[r2SCAN+rVV10] K5HCl4 [R-3m]: valence-band separation Ev1 − Ev2 = 2.02 eV
[DFT-r2SCAN] InTa3N6 [Cmcm]: heat of formation = -0.8 eV/atom
[r2SCAN, with independent particles] thorium copper silicide (ThCu2Si2) [I4/mmm]: thin-film extinction coefficient (k) at λ = 193 nm = 2.54, film n at 193 nm = 1.97, absorber thickness for OD = 3 at λ = 193 nm = 41 nm
[DFT (LDA)] Cs2PbClI5 [I4mm]: theoretical Eg = 0.0 eV
[DFT-r2SCAN] NpOS [P4/nmm]: S 3p orbital occupancy per atom = 4.4, occupied S 3p band centre relative to EF = -2.41 eV
[r2SCAN shifted to the HSE06 gap] radium tungsten nitride (RaWN3) [C2/m]: index of refraction at 589 nm for light polarized 27° from the c-axis = 2.71, refractive index n along [010] at λ = 589 nm = 3.04, refractive index at 589 nm for light polarized at 12° to a = 4.07
[r2SCAN+rVV10] magnesium cadmium telluride (MgCd7Te8) [F-43m]: distance to the convex hull = 1 meV/atom, cohesive energy per atom = 2.53 eV/atom, ρ = 5.52 g/cm^3, ΔEf with SOC = -0.572 eV/atom
[DFT-r2SCAN] V2Au3 intermetallic [P4/nmm]: volume-normalised absorption cross-section of a small spherical particle in water over 400–700 nm = 11 μm²/μm³, volume-normalised absorption cross-section of a small spherical particle in water over 700–1350 nm = 5.1 μm²/μm³
[DFT-r2SCAN] strontium vanadium oxide (Sr5V5O14) [P-3m1]: maximum atom-resolved spin moment = 2.170 μB
[a learned potential] a-Si-Ta-O-N (cation ratio Si:Ta = 82:18, N/(N+O) = 0.22): mass density = 3.434 g/cm^3, atomic number density ρ0 = 70.234 atoms/nm³, average cation coordination = 4.156
[DFT-r2SCAN] Zr8Sn4CN3 (01-11) [P-3m1]: surface formation energy = 1.5 J/m2
[r2SCAN+SOC] Mg6Bi2PN [Fm-3m] (remark: The undoped crystal's own electrons and holes change the coefficient by 10 μV/K or more up to 10¹⁸ per cm³ at 600 K and up to 10¹⁹ at 900 K, and the second set's often at heavier doping and lower temperature too. Those values hang on the gap, and on giving electrons and holes the same relaxation time. r2SCAN usually makes a gap too narrow. HSE06 gives these bands a gap of 0.61 eV): S_undoped(300 K) = -199 μV/K, S_undoped(600 K) = -117 μV/K, S_undoped(900 K) = -131 μV/K
[DD-RSH-CAM] Pb4ZrTi3O12 [I4mm], Tl on Pb's site: transition level ε(+/-) measured from the VBM = 1.06 eV, transition level ε(+/-) measured down from the CBM = 2.85 eV
[DFT-r2SCAN] potassium neptunium fluoride (K3NpF6) [P21/c]: energy separation to the next valence band of the same spin = 0.00 eV
[DFT-r2SCAN] Fe2Ni9Ir [P4/mmm] (remark: metallic, and in good metals electrons carry most of the heat): bulk modulus divided by modulus of rigidity = 2.23, longitudinal wave speed cL = 5.84 km s⁻¹, shear-wave speed cs = 3.09 km s⁻¹, average sound speed v_avg = 3.46 km s⁻¹, Debye characteristic temperature = 461 K, κ_min = 1.3 W/mK
[r2SCAN+U] Fe3(PO4)2(OH)2 [P21/c]: elastic stiffness constant C11 = 158 GPa, elastic stiffness constant C12 = 98.0 GPa, elastic stiffness constant C13 = 59.3 GPa, elastic stiffness constant C22 = 162 GPa, elastic stiffness constant C23 = 75.4 GPa, elastic stiffness constant C33 = 150 GPa